Simulation summary

cubic scandium aluminum nitride (Sc6Al2N) (Fm-3m) by r2SCAN => g(E_F) 0.90 per eV per atom
Fm-3m ZrO2(111) on P63/mmc MoTe2(0001), fit 2 by r2SCAN+rVV10 => W_sep 0.330 J/m², shortest interfacial contact distance 3.23 Å, interface dipole Δ -0.0489 eV
monoclinic scandium zirconium oxide (Sc3ZrO6) (P21/m) by r2SCAN => V_zz at the Zr nucleus 2.05 ×10²¹ V/m², EFG asymmetry parameter η at the Zr site 0.83, magnitude of C_Q(Zr) 8.73 MHz, max. NQR freq. (Zr) 2.38 MHz
orthorhombic KH2PO4 (potassium dihydrogen phosphate) (Fdd2) by r2SCAN => E above hull 0.0 meV/atom, cohesive energy E_c 4.50 eV per atom, D_calc 2.33 g/cm^3; vs expt.: KH2PO4 (I-42d): density = 2.34 g/cm³ (single crystal, 293 K)
AlB2-type tantalum diboride by r2SCAN with the coupling to phonons => γ (r2SCAN) 4.65 mJ/(mol K²)
triclinic intermetallic TaV2Mo6 (P-1) by r2SCAN => formation energy -0.1 eV per atom
triclinic C10H16ClN2S4Sb (P-1) by r2SCAN+rVV10 shifted to the HSE06 gap => refractive index at 589 nm for light polarized at 37° to a 1.96, principal index of refraction at λ = 589 nm with vibration direction 20° from c 2.04, index of refraction at 42° to the b-axis for a wavelength of 589 nm 2.16
orthorhombic Na2DyWO4(PO4) (Ibca) by HSE06 (remark: 4f levels left out) => computed energy gap 6.5 eV
rhombohedral potassium yttrium selenide (KYSe2) (R3m) by GLLB-SC => computed smallest direct gap 4.628 eV
hexagonal SrSnSi3O9 (P-6c2), O vacancy (VO), site 6k at 0.42 0.29 0.25 by r2SCAN with HSE06 band edges (remark: further charges may be stable) => zero-phonon line for hole capture in charge state +1 2.89 eV, structural relaxation energy after a defect of charge +1 captures a hole 1.95 eV, mean phonon energy ħω for hole capture at q = +1 62 meV, HR factor S, lower limit (h⁺ capture, charge state +1) 31.5, classical NMP hole-capture barrier (initial charge state +1) 0.11 eV, luminescence band maximum for radiative capture of a hole by the defect with charge +1 0.93 eV
Cd3Hg3S2Se4 (P-3m1) by r2SCAN => min. optical phonon freq. at Γ (imag. as negative) -86.60 cm⁻¹
tetragonal zirconium tantalum carbide (Zr4TaC4) (I4/m) by r2SCAN+rVV10 => width of the hyperbolic energy window 0.00 eV, CIELAB chroma C*_ab 6, lightness in CIE L*a*b* colour space 73, color coordinate a* 0.00, b* (yellowness/blueness) 6, lowest principal plasma energy 3.56 eV
orthorhombic intermetallic Ti6Fe5Ni (Cmmm) by r2SCAN + spin-orbit coupling => magneto-crystalline anisotropy energy density K_MCA 0.025 MJ/m³, MAE 0.0041 meV per magnetic atom, spin part of the magnetisation 0.15 T
tetragonal potassium silver tin selenide (K3AgSn3Se8) (P4/nbm) by r2SCAN+rVV10 => in-plane (ab) hole effective mass 2.1 m0, m_h* along c 15 m0
tetragonal Cs2TeI2Br4 (I4/mmm) by r2SCAN+rVV10 => average QTAIM atomic volume of Cs 39.3 Å³, average QTAIM atomic volume of Te 20.4 Å³, average QTAIM atomic volume of I 46.9 Å³, average QTAIM atomic volume of Br 39.0 Å³
tetragonal intermetallic BaCoZnGa2 (P4/mmm) by r2SCAN => incompressibility 67 GPa
alpha-oxygen, at 4.5 GPa by HSE06+D3(BJ) => min. optical phonon freq. at Γ (imag. as negative) 179.2 cm⁻¹
tetragonal BSi2P (I-42d), -1.2% uniaxial strain along [100] by r2SCAN50 => computed energy gap 2.8 eV
Ca3C3Se (P-6m2), holes by r2SCAN + spin-orbit coupling => 900 K Seebeck coefficient when doped to 1e+18 carriers per cubic centimeter 665 uV/K, 900 K Seebeck coefficient when doped to 1e+19 carriers per cubic centimeter 470 uV/K, 900 K Seebeck coefficient when doped to 1e+20 carriers per cubic centimeter 277 uV/K, 900 K Seebeck coefficient when doped to 1e+21 carriers per cubic centimeter 113 uV/K
orthorhombic lanthanum silver aluminum sulfide (La2AgAlS5) (Cmc21) by r2SCAN (remark: signs depend on the cell's orientation) => piezoelectric strain constant d15 -1.2 pC/N, piezoelectric strain constant d24 15.6 pC/N, piezoelectric strain constant d31 -2.8 pC/N, piezoelectric strain constant d32 11.6 pC/N, piezoelectric strain constant d33 -6.2 pC/N
a-(ZrO2)0.958(La2O3)0.042 by r2SCAN+rVV10 (remark: a learned potential made the glass) => harmonic c_V at 500 K 0.525 J g⁻¹ K⁻¹, harmonic c_V at 600 K 0.542 J g⁻¹ K⁻¹
monoclinic strontium calcium silver fluoride (SrCaAg2F6) (P21/c) by r2SCAN => second-order elastic constant C11 74.7 GPa, second-order elastic constant C12 63.7 GPa, second-order elastic constant C13 40.2 GPa, second-order elastic constant C22 109 GPa, second-order elastic constant C23 46.1 GPa, second-order elastic constant C33 83.4 GPa
monoclinic CaGeCl4 (C2/m) by vdW-DF2 => min. optical phonon freq. at Γ (imag. as negative) -59.31 cm⁻¹
monoclinic Nd(IO3)3 (neodymium iodate) (P21/c), O self-interstitial (O_i), in equilibrium with the phases into which the crystal would decompose by r2SCAN with HSE06 band edges => defect formation energy at the valence band maximum (q = +2) -1.12 eV, defect formation energy at the valence band maximum (q = +1) 0.17 eV, defect formation energy at the valence band maximum (q = 0) 1.60 eV, defect formation energy at the valence band maximum (q = -1) 4.30 eV, defect formation energy at the valence band maximum (q = -2) 6.41 eV